With r²SCAN, we obtain for triclinic Ru2As2TeSe in P-1, triclinic a volume of the conventional unit cell (12 atoms) of 227.1 Å³.
Calculations on hexagonal RbC8 (rubidium graphite) in P6/mmm, hexagonal with PET-MAD-S 1.6 (machine-learned potential) yield a volume of the conventional unit cell (9 atoms) of 120.2 Å³.
Calculations on trigonal Ba3CdSb2O9 in P-3m1, trigonal with GGA-PBE yield a volume of the conventional unit cell of 224.1 Å³ and a number of atoms in the cell of 15.
With MACE-MPA-0 (machine-learned potential), we obtain for monoclinic Li2VO3 in Cc, monoclinic a volume of the conventional unit cell of 217.0 Å³ and a number of formula units Z of 4.
Calculations on trigonal HfTa4NbC6 in P3m1, trigonal with WC yield a volume of the conventional unit cell of 134.6 Å³, a number of formula units Z of 1 and a volume per atom of 11.21 Å³.
Calculations on monoclinic WMoP2As2 in Cm, monoclinic with PET-OMAD-S (machine-learned potential) yield a volume of the conventional unit cell of 187.4 Å³ and a number of formula units Z of 2.
With r2SCAN+rVV10, we obtain for Mg2HfSnN4 in I-4 a volume of the conventional unit cell (Z = 2) of 222.1 Å³ and a volume per atom of 13.88 Å³.
Calculations on monoclinic Na2Fe3F8 in C2/m, monoclinic with r2SCAN+U yield a volume of the conventional unit cell (26 atoms) of 352.6 Å³.
Calculations on BaCaMnCoO5 in I4/mmm with PET-OMat-S (machine-learned potential) yield a volume of the conventional unit cell of 468.1 Å³ and a number of atoms in the cell of 36.
With N12, we obtain for monoclinic Y3PSe2 in C2/m, monoclinic a volume of the conventional unit cell (Z = 2) of 269.0 Å³ and a volume per atom of 22.42 Å³.
With MACE-MPA-0 (machine-learned potential), we obtain for orthorhombic Ni2AgCuPd2 in Amm2, orthorhombic a volume of the conventional unit cell of 195.5 Å³ and a number of atoms in the cell of 12.
Calculations on monoclinic CoNi2Cl5Br in Cm, monoclinic with rev-vdW-DF2 yield a volume of the conventional unit cell (Z = 2) of 366.2 Å³.
Calculations on D022-ordered CrNi3 with r²SCAN yield a volume of the conventional unit cell (Z = 2) of 87.36 Å³.
Calculations on hexagonal LaNi3Be2 in P6/mmm, hexagonal with r²SCAN yield a volume of the conventional unit cell (6 atoms) of 77.70 Å³.
With r2SCAN+D4, we obtain for monoclinic (HNO3)2(Cl2) in P21/c, monoclinic a volume of the conventional unit cell (Z = 2) of 339.4 Å³ and a volume per atom of 14.14 Å³.
Calculations on orthorhombic VAl in Pmma, orthorhombic with r²SCAN yield a volume of the conventional unit cell of 57.36 Å³ and a number of formula units Z of 2.
Calculations on orthorhombic GdFeAl in Amm2, orthorhombic with PBE+U yield a volume of the conventional unit cell (Z = 8) of 447.1 Å³ and a volume per atom of 18.63 Å³.
With vdW-DF3-opt2, we obtain for orthorhombic GaOI in Pca21, orthorhombic a volume of the conventional unit cell of 288.5 Å³ and a number of formula units Z of 4.
Calculations on rock salt sodium bromide in Fm-3m, cubic with PET-MAD (a learned potential that was trained on r2SCAN), at its own relaxed structure and not DFT's yield a volume of the conventional unit cell (8 atoms) of 210.6 Å³.
With r2SCAN+rVV10, we obtain for rhombohedral MgHfBr6 in R-3, rhombohedral a volume of the conventional unit cell (hexagonal axes) of 672.0 Å³, a number of formula units Z of 3 and a volume per atom of 28.00 Å³.
Calculations on tetragonal ordered CdS0.5Se0.5 in P-4m2, tetragonal with MACE-MPA-0 (machine-learned potential) yield a volume of the conventional unit cell (8 atoms) of 225.7 Å³.
With DFT-LDA, we obtain for trigonal Hg2Cd4SeTe5 in P3m1, trigonal a volume of the conventional unit cell of 379.9 Å³ and a number of atoms in the cell of 12.
With r²SCAN, we obtain for monoclinic ordered Ga0.2In0.8As in Cm, monoclinic a volume of the conventional unit cell (20 atoms) of 545.4 Å³.
With HISS, we obtain for rhombohedral RuPd in R-3m, rhombohedral a volume of the conventional unit cell (hexagonal axes, Z = 3) of 82.89 Å³ and a volume per atom of 13.82 Å³.